Computed values

Formula & Space group & Theory & Remark & net magnetic moment per f.u. [Bohr magnetons] \\
\hline
MnO8Sn2Ta & #35 & r2SCAN & another spin order may be lower & 4.00 \\
PrRh2Si2 & #139 & PBEsol+U+SOC & other calculations of this phase find no net moment & 2.04 \\